Calculated properties

At the DFT-r2SCAN level, monoclinic KCuTiS₃ in P2₁/m shows an electric field gradient V_zz at K of -1.46 ×10²¹ V/m², a potassium electric field gradient (EFG) asymmetry parameter of 0.53, an absolute value of eQV_zz/h at the potassium nucleus of 2.13 MHz, a highest zero-field quadrupole resonance frequency of the K nuclei of 1.11 MHz, an electric field gradient V_zz at Cu of 1.52 ×10²¹ V/m² and a copper electric field gradient (EFG) asymmetry parameter of 0.39.

At the DFT-r2SCAN level, tetragonal CrMnRh₄Al₂ in P4/mmm shows an electric field gradient V_zz at Cr of 1.96 ×10²¹ V/m², a chromium electric field gradient (EFG) asymmetry parameter of 0.00, an absolute value of eQV_zz/h at the chromium nucleus of 7.11 MHz, a highest zero-field quadrupole resonance frequency of the Cr nuclei of 3.56 MHz, an electric field gradient V_zz at Mn of -0.28 ×10²¹ V/m² and a manganese electric field gradient (EFG) asymmetry parameter of 0.00.

According to r2SCAN+U, Sr3LaMn2Ti2O12 in R-3m has an electric field gradient V_zz at La of -5.53 ×10²¹ V/m², a lanthanum electric field gradient (EFG) asymmetry parameter of 0.02, an absolute value of eQV_zz/h at the lanthanum nucleus of 27.5 MHz, a highest zero-field quadrupole resonance frequency of the La nuclei of 5.90 MHz, an electric field gradient V_zz at Mn of -3.08 ×10²¹ V/m² and a manganese electric field gradient (EFG) asymmetry parameter of 0.16.

According to DFT-r2SCAN, tetragonal V₅B₂As in I4/mcm has an electric field gradient V_zz at B of 0.46 ×10²¹ V/m², a boron electric field gradient (EFG) asymmetry parameter of 0.11, an absolute value of eQV_zz/h at the boron nucleus of 0.449 MHz, a highest zero-field quadrupole resonance frequency of the B nuclei of 0.225 MHz, an electric field gradient V_zz at As of 5.62 ×10²¹ V/m² and an arsenic electric field gradient (EFG) asymmetry parameter of 0.00.

At the r2SCAN+rVV10 level, trigonal CsNaB₂Cl₈ in P-3 shows an electric field gradient V_zz at Cs of 3.52 ×10²¹ V/m², a cesium electric field gradient (EFG) asymmetry parameter of 0.00, an absolute value of eQV_zz/h at the cesium nucleus of 0.292 MHz, a highest zero-field quadrupole resonance frequency of the Cs nuclei of 0.063 MHz, an electric field gradient V_zz at Na of -0.041 ×10²¹ V/m² and a sodium electric field gradient (EFG) asymmetry parameter of 0.00.

At the DFT-r2SCAN level, YGaSn2 in I4/mmm shows an electric field gradient V_zz at Sn of -10.8 ×10²¹ V/m² and a tin electric field gradient (EFG) asymmetry parameter of 0.00.

At the DFT-r2SCAN level, orthorhombic Zr₃CN₂ in Immm shows an electric field gradient V_zz at C of 0.33 ×10²¹ V/m², a carbon electric field gradient (EFG) asymmetry parameter of 0.71, an electric field gradient V_zz at N of -0.40 ×10²¹ V/m², a nitrogen electric field gradient (EFG) asymmetry parameter of 0.38, an absolute value of eQV_zz/h at the nitrogen nucleus of 0.197 MHz and a highest zero-field quadrupole resonance frequency of the N nuclei of 0.167 MHz.

At the DFT-r2SCAN level, SrRhZnGe2 in I-4m2 shows an electric field gradient V_zz at Sr of -0.78 ×10²¹ V/m², a strontium electric field gradient (EFG) asymmetry parameter of 0.00, an absolute value of eQV_zz/h at the strontium nucleus of 5.76 MHz, a highest zero-field quadrupole resonance frequency of the Sr nuclei of 0.960 MHz, an electric field gradient V_zz at Zn of 0.71 ×10²¹ V/m² and a zinc electric field gradient (EFG) asymmetry parameter of 0.00.

At the r2SCAN+rVV10 level, orthorhombic PbBeF₄ in Pnma shows an electric field gradient V_zz at Pb of -15.6 ×10²¹ V/m², a lead electric field gradient (EFG) asymmetry parameter of 0.58, an electric field gradient V_zz at Be of 0.07 ×10²¹ V/m², a beryllium electric field gradient (EFG) asymmetry parameter of 0.40, an absolute value of eQV_zz/h at the beryllium nucleus of 0.089 MHz and a highest zero-field quadrupole resonance frequency of the Be nuclei of 0.046 MHz.

At the r2SCAN+rVV10 level, monoclinic Sr₄NCl₅ in C2/m shows an electric field gradient V_zz at N of -0.47 ×10²¹ V/m², a nitrogen electric field gradient (EFG) asymmetry parameter of 0.60, an absolute value of eQV_zz/h at the nitrogen nucleus of 0.234 MHz and a highest zero-field quadrupole resonance frequency of the N nuclei of 0.211 MHz.

According to r2SCAN+U, tetragonal Ba₂CoRhO₆ in I4/mmm has an electric field gradient V_zz at Ba of 0.78 ×10²¹ V/m², a barium electric field gradient (EFG) asymmetry parameter of 0.00, an absolute value of eQV_zz/h at the barium nucleus of 4.44 MHz, a highest zero-field quadrupole resonance frequency of the Ba nuclei of 2.22 MHz, an electric field gradient V_zz at Co of 9.95 ×10²¹ V/m² and a cobalt electric field gradient (EFG) asymmetry parameter of 0.00.

At the r2SCAN+rVV10 level, BiSe2Br4 in P-1 shows an electric field gradient V_zz at Bi of 6.85 ×10²¹ V/m², a bismuth electric field gradient (EFG) asymmetry parameter of 0.15, an absolute value of eQV_zz/h at the bismuth nucleus of 69.9 MHz and a highest zero-field quadrupole resonance frequency of the Bi nuclei of 11.6 MHz.

At the DFT-r2SCAN level, cubic RhSbF₆ in Fm-3m shows an electric field gradient V_zz at Rh of 0.00 ×10²¹ V/m², an electric field gradient V_zz at Sb of 0.00 ×10²¹ V/m², an electric field gradient V_zz at F of 18.9 ×10²¹ V/m² and a fluorine electric field gradient (EFG) asymmetry parameter of 0.00.

At the DFT-r2SCAN level, V2GeC in P63/mmc shows an electric field gradient V_zz at V of 0.25 ×10²¹ V/m², a vanadium electric field gradient (EFG) asymmetry parameter of 0.00, an absolute value of eQV_zz/h at the vanadium nucleus of 0.317 MHz, a highest zero-field quadrupole resonance frequency of the V nuclei of 0.068 MHz, an electric field gradient V_zz at Ge of -17.2 ×10²¹ V/m² and a germanium electric field gradient (EFG) asymmetry parameter of 0.00.

According to DFT-r2SCAN, orthorhombic BaCaAu in Pbca has an electric field gradient V_zz at Ba of -6.02 ×10²¹ V/m², a barium electric field gradient (EFG) asymmetry parameter of 0.70, an absolute value of eQV_zz/h at the barium nucleus of 34.4 MHz, a highest zero-field quadrupole resonance frequency of the Ba nuclei of 18.5 MHz, an electric field gradient V_zz at Ca of 1.43 ×10²¹ V/m² and a calcium electric field gradient (EFG) asymmetry parameter of 0.25.

According to r2SCAN+rVV10, tetragonal Ba₂Bi in P4/nmm has an electric field gradient V_zz at Bi of 1.18 ×10²¹ V/m², a bismuth electric field gradient (EFG) asymmetry parameter of 0.00, an absolute value of eQV_zz/h at the bismuth nucleus of 12.0 MHz and a highest zero-field quadrupole resonance frequency of the Bi nuclei of 2.00 MHz.